First-principles data

Ga2Al3As5 [C2] was studied in PET-OMAD-S (machine-learned potential) (remark: without LO-TO splitting), where its highest phonon wavenumber at q = 0 (without LO–TO splitting) equals 347 1/cm.
Within PET-OMat-S (machine-learned potential), Ta2MoCrN4 [P-6m2, No. 187] (remark: without LO-TO splitting) is found to have a highest phonon wavenumber at q = 0 (without LO–TO splitting) of 531 1/cm.
Sr2RuAgN [P4/mmm, No. 123] was studied in PET-OMAD-S (machine-learned potential) (remark: without LO-TO splitting), where its highest phonon wavenumber at q = 0 (without LO–TO splitting) equals 692 1/cm.
LiSrP [P-6m2, No. 187] (+1.2% biaxial strain in the (11-20) plane) was studied in r²SCAN (remark: without LO-TO splitting), where its highest phonon wavenumber at q = 0 (without LO–TO splitting) equals 424 1/cm.
Within HISS, SrMn2C2 [I4/mmm, No. 139] (remark: without LO-TO splitting) is found to have a highest phonon wavenumber at q = 0 (without LO–TO splitting) of 550 1/cm.
Within r²SCAN, GeTa2O6 [Cc, No. 9] (remark: without LO-TO splitting) is found to have a highest phonon wavenumber at q = 0 (without LO–TO splitting) of 936 1/cm.
CaCrP2O7 [P21/c, No. 14] was studied in PBEsol+U (remark: without LO-TO splitting), where its highest phonon wavenumber at q = 0 (without LO–TO splitting) equals 1169 1/cm.
Within PBEsol, HfSiGe2O8 [Cmmm, No. 65] (remark: without LO-TO splitting) is found to have a highest phonon wavenumber at q = 0 (without LO–TO splitting) of 853 1/cm.
Within r²SCAN, Sr2ScSbO6 [I4/m] (-0.8% biaxial strain in the (110) plane) (remark: without LO-TO splitting) is found to have a highest phonon wavenumber at q = 0 (without LO–TO splitting) of 804 1/cm.
C2H8N4O3 [P21/c, No. 14] (at 1.5 GPa) was studied in r2SCAN+D3(BJ) (remark: without LO-TO splitting), where its highest phonon wavenumber at q = 0 (without LO–TO splitting) equals 3528 1/cm.
CuV2O6 [P-1, No. 2] was studied in HSE06 (remark: without LO-TO splitting), where its highest phonon wavenumber at q = 0 (without LO–TO splitting) equals 1041 1/cm.
Within r2SCAN+rVV10, RbVSe2 [Fddd] (remark: without LO-TO splitting) is found to have a highest phonon wavenumber at q = 0 (without LO–TO splitting) of 340 1/cm.
Within r²SCAN, CuScSnS4 [Imma, No. 74] (remark: without LO-TO splitting) is found to have a highest phonon wavenumber at q = 0 (without LO–TO splitting) of 367 1/cm.
Ba3Nb2VO9 [P-3m1, No. 164] was studied in r2SCAN+U (remark: without LO-TO splitting), where its highest phonon wavenumber at q = 0 (without LO–TO splitting) equals 746 1/cm.
Within PBEsol, ScZnAlO4 [R3m, No. 160] (remark: without LO-TO splitting) is found to have a highest phonon wavenumber at q = 0 (without LO–TO splitting) of 695 1/cm.
antiperovskite Sc3InN [Pm-3m] (-3% uniaxial strain along [111]) was studied in r²SCAN (remark: without LO-TO splitting), where its highest phonon wavenumber at q = 0 (without LO–TO splitting) equals 494 1/cm.